Computed values

| compound | space group | theory | result |
|---|---|---|---|
| BiTlAg2Cl6 | R3, rhombohedral | r2SCAN meta-GGA | cell volume per atom 28.4 Å3/atom |
| MgSrGe3 | Cmcm, orthorhombic | r2SCAN meta-GGA | formation energy per atom -0.35 eV/atom |